{"compound": "iron digermanide", "space_group": "I4/mcm", "method": "vdW-DF-cx", "conventional cell volume [Å³]": 166.6, "number of atoms in the cell": 12}